Computed values

Q: What does r2SCAN+rVV10 with HSE06 band edges give for a Sn$_\text{Sb}$ center in monoclinic Sb$_{2}$S$_{3}$ in C2/m (atomic position 4i: 0.13, 0, 0.49)?
A: The no-phonon line energy for electron trapping by the defect in charge state 0 is 1.07 eV, the lattice relaxation energy for electron capture by the 0 charge state is 0.52 eV, the avg. phonon energy (e⁻ capture at q = 0) is 24 meV, the lower bound on the Huang–Rhys factor S for electron capture in charge state 0 is 21.5, the classical barrier for nonradiative electron capture in the 0 charge state is 0.14 eV and the PL band maximum ħω_max for radiative capture of a CBM electron in charge state 0 is 0.55 eV.

Q: What does r2SCAN with HSE06 band edges give for a V$_\text{Mg}$ center in magnesium oxide MgO (remark: further charges may be stable)?
A: The no-phonon line energy for electron trapping by the defect in charge state -1 is 4.55 eV, the lattice relaxation energy for electron capture by the -1 charge state is 1.25 eV, the avg. phonon energy (e⁻ capture at q = -1) is 66 meV, the lower bound on the Huang–Rhys factor S for electron capture in charge state -1 is 18.8, the classical barrier for nonradiative electron capture in the -1 charge state is 2.19 eV and the PL band maximum ħω_max for radiative capture of a CBM electron in charge state -1 is 3.30 eV.

Q: What does r2SCAN with HSE06 band edges give for a Sb$_\text{W}$ center in triclinic WO$_{3}$ (atomic position 2i: 0.25, 0.53, 0.72)?
A: The no-phonon line energy for electron trapping by the defect in charge state 0 is 2.08 eV, the lattice relaxation energy for electron capture by the 0 charge state is 1.11 eV, the avg. phonon energy (e⁻ capture at q = 0) is 53 meV, the lower bound on the Huang–Rhys factor S for electron capture in charge state 0 is 21.2, the classical barrier for nonradiative electron capture in the 0 charge state is 0.21 eV and the PL band maximum ħω_max for radiative capture of a CBM electron in charge state 0 is 0.96 eV.

Q: What does r2SCAN with HSE06 band edges give for a F$_\text{i}$ center in monoclinic strontium scandium fluoride SrSc$_{2}$F$_{8}$ in C2/m?
A: The no-phonon line energy for electron trapping by the defect in charge state 0 is 5.93 eV, the lattice relaxation energy for electron capture by the 0 charge state is 2.17 eV, the PL band maximum ħω_max for radiative capture of a CBM electron in charge state 0 is 3.76 eV and the emission linewidth at 300 K for electron capture by the 0 charge state is 0.89 eV.

Q: What does r2SCAN with HSE06 band edges give for Zr on Hf's site in HfO2 in Pca21 (remark: further charges may be stable)?
A: The zero-phonon line (ZPL) for hole capture at q = -4 is 5.42 eV, the d$_{FC}$ (hole capture, initial charge state -4) is 0.82 eV, the average phonon energy ⟨ħω⟩ for hole trapping at a defect of charge -4 is 49 meV, the lower-bound Huang-Rhys factor for capture of a hole by the defect with charge -4 is 16.6, the classical activation energy for non-radiative capture of a hole by the defect with charge -4 is 6.46 eV and the free-to-bound emission peak (radiative hole capture, initial q = -4) is 4.60 eV.

Task: estimate the r2SCAN with HSE06 band edges result for a V$_\text{O}$ center in hexagonal yttrium scandium oxide YScO$_{3}$ in P6$_{3}$cm (crystallographic site 6c, frac. coords. [0.36, 0, 0.44]) (remark: further charges may be stable).
Answer: zero-phonon line (ZPL) for hole capture at q = +1 3.33 eV, d$_{FC}$ (hole capture, initial charge state +1) 1.06 eV, average phonon energy ⟨ħω⟩ for hole trapping at a defect of charge +1 52 meV, lower-bound Huang-Rhys factor for capture of a hole by the defect with charge +1 20.2, classical activation energy for non-radiative capture of a hole by the defect with charge +1 1.22 eV and free-to-bound emission peak (radiative hole capture, initial q = +1) 2.27 eV

Task: estimate the r2SCAN with HSE06 band edges result for a Rb$_\text{i}$ center in triclinic RbZn$_{2}$(HPO$_{4}$)(PO$_{4}$) in P$\bar{1}$ (remark: further charges may be stable).
Answer: zero-phonon line (ZPL) for hole capture at q = 0 4.85 eV, d$_{FC}$ (hole capture, initial charge state 0) 2.88 eV, average phonon energy ⟨ħω⟩ for hole trapping at a defect of charge 0 38 meV, classical activation energy for non-radiative capture of a hole by the defect with charge 0 0.33 eV, free-to-bound emission peak (radiative hole capture, initial q = 0) 1.96 eV and emission linewidth at 300 K for hole capture by the 0 charge state 0.99 eV

Task: estimate the r2SCAN with HSE06 band edges result for interstitial As in PbAs2O6 in P-31m.
Answer: zero-phonon line (ZPL) for hole capture at q = 0 2.28 eV, d$_{FC}$ (hole capture, initial charge state 0) 1.40 eV, average phonon energy ⟨ħω⟩ for hole trapping at a defect of charge 0 37 meV, classical activation energy for non-radiative capture of a hole by the defect with charge 0 0.14 eV, free-to-bound emission peak (radiative hole capture, initial q = 0) 0.88 eV and emission linewidth at 300 K for hole capture by the 0 charge state 0.68 eV